Task: estimate the DFT-r2SCAN result for a (101)-oriented surface of Hf2Hg [#139] (terminated by a half-occupied layer of Hg over Hf).
Answer: Δz of surface Hg (positive away from the slab center) -0.10 angstrom

Task: estimate the DFT-r2SCAN result for PtNi3O6 [R3].
Answer: lowest optical phonon frequency at Γ (imaginary shown as negative) 183.1 1/cm

Q: What does DFT-r2SCAN give for Zr2Nb4Pb [I4/mmm]?
A: The atomic volume is 20.1 A^3/atom.

Q: What does DFT-r2SCAN give for Hf3Zn5 [#63]?
A: The imaginary part of the interband dielectric function at 0.5 eV is 55, the imaginary part of the interband dielectric function at 0.75 eV is 50, the imaginary part of the interband dielectric function at 1 eV is 44, the imaginary part of the interband dielectric function at 1.25 eV is 36, the imaginary part of the interband dielectric function at 1.5 eV is 29 and the imaginary part of the interband dielectric function at 2 eV is 14.

Task: estimate the r2SCAN+rVV10 result for samarium tritelluride (SmTe3) [#63].
Answer: Fermi-level DOS projected onto Sm 5d orbitals (per eV per Sm atom) 0.034, Fermi-level DOS projected onto Te 5s orbitals (per eV per Te atom) 0.016 and Fermi-level DOS projected onto Te 5p orbitals (per eV per Te atom) 0.23

Task: estimate the DFT-r2SCAN result for a (11-1)-oriented surface of Cd5ZnO6 [#12] (terminated by O over 2 Cd).
Answer: E_surf 1.16 J/m2

Task: estimate the HSE06 + spin-orbit coupling result for Zn0.3125Cd0.6875Te/Hg0.125Zn0.3125Cd0.5Mg0.0625Te on Zn0.375Cd0.625Te(001).
Answer: CBO (second layer relative to the first layer) -0.110 eV, VBO (first layer relative to the second layer) -0.0236 eV, computed band gap of the first layer 1.40 eV and computed band gap of the second layer 1.27 eV

Task: estimate the r2SCAN+U result for layered lithium iron dioxide.
Answer: main component V_zz of the EFG tensor at O -0.78 ×10²¹ V/m², EFG asymmetry parameter η at the O site 0.00, O quadrupolar coupling constant C_Q (absolute value) 0.481 MHz and highest O NQR frequency 0.144 MHz

Task: estimate the r2SCAN+U result for TiV2WO10 [#4].
Answer: computed lowest direct bandgap 2.52 eV

Q: What does r2SCAN+SOC give for a (11-20)-oriented surface of La3N2S [#164] (3.8 Å thick film)?
A: The E_surf is 0.79 J/m2.

Q: What does DFT-r2SCAN give for Hf6C2ON3 [#12]?
A: The shortest Hf–N bond length is 2.18 angstrom, the shortest Hf–C bond length is 2.25 angstrom and the shortest Hf–O bond length is 2.35 angstrom.

Task: estimate the DFT-r2SCAN result for SrAgZn2 [#160].
Answer: visible light transmittance of a 10 nm film 48 %, hyperbolic window width 0.00 eV and mean interband ε″ (800–2500 nm) 16

Task: estimate the DFT-r2SCAN result for Y2Sc [#139].
Answer: real part of the dielectric function at 633 nm -0.41 and ε″(633 nm) 14

Q: What does DFT-r2SCAN give for the a-Al2O3–Co3Zr interface (remark: a learned potential made the glass)?
A: The Φ_m,vac (separated metal slab) is 3.563 eV and the work of separation W_sep without relaxation is 2.511 J/m2.

Q: What does DFT-r2SCAN give for Sc5CuIn3 [#193]?
A: The Sc 3d electron count per atom (filled states) is 1.8, the barycentre of the filled part of the Sc 3d band referenced to the Fermi energy is -1.35 eV, the Cu 3d electron count per atom (filled states) is 9.7, the barycentre of the filled part of the Cu 3d band referenced to the Fermi energy is -3.31 eV, the In 5s electron count per atom (filled states) is 1.3 and the barycentre of the filled part of the In 5s band referenced to the Fermi energy is -5.58 eV.

Task: estimate the a fit to the RPA's screening (on r2SCAN's bands) result for tin(II) oxide (SnO) [#64].
Answer: inverse screening length μ 1.26 Å⁻¹

Q: What does DFT-r2SCAN give for a lattice vacancy neighboring a substitutional Se dopant (V(Si)–Se(Si)) in c-elemental silicon?
A: The pairing energy (energy cost of separating the pair) for (Se(Si)–V(Si))^• from Se(Si)^• + V(Si)^× is 2.36 eV, the pairing energy (energy cost of separating the pair) for (Se(Si)–V(Si))^× from Se(Si)^• + V(Si)′ is 2.49 eV and the pairing energy (energy cost of separating the pair) for (Se(Si)–V(Si))′ from Se(Si)^× + V(Si)′ is 2.26 eV.

Task: estimate the DFT-r2SCAN result for CaCu3O4 [#223].
Answer: mean combined spin moment of each Cu atom and the polarization it induces 0.72 Bohr magnetons

Q: What does DFT-r2SCAN give for γ-disilver tungstate [#227]?
A: The DOS effective mass m_d* of the conduction band is 0.65 mₑ, the CB effective density of states at 300 K is 1.3e+19 cm⁻³, the energy separation between the two lowest conduction bands is 1.56 eV, the hole effective mass is 3.7 mₑ, the m_dh* is 6.9 mₑ and the effective density of states in the valence band at 300 K is 4.5e+20 cm⁻³.

Task: estimate the DFT-r2SCAN result for BaMn2AsP [#107] (evaluated at temperature T = 600 K).
Answer: cutoff frequency for 50% of the phonon heat transport in 100 nm grains 65 1/cm and cutoff frequency for 90% of the phonon heat transport in 100 nm grains 158 1/cm

Task: estimate the DFT-r2SCAN result for a (110)-oriented surface of lanthanum zirconium oxide (La2Zr2O7) [#12] (terminated by O over O and La).
Answer: E_surf 1.01 J/m2

Q: What does r2SCAN+U shifted to the HSE06 gap give for Sr5La5CuNi4O20 [#1]?
A: The computed E_onset − E_g is 0.10 eV, the absorption threshold for vertical transitions at α = 10 μm⁻¹ is 0.82 eV and the η_max of an ideal 0.5 μm thick solar cell (direct transitions only) is 17.4 %.

Task: estimate the r2SCAN+U result for ZnCrSnF6 [#9].
Answer: onset of opposite-spin states below the top of the valence band 1.65 eV and spin splitting between the conduction band edges 0.21 eV

Task: estimate the DFT-r2SCAN result for LaMgAl [#189].
Answer: atomic volume 26.9 A^3/atom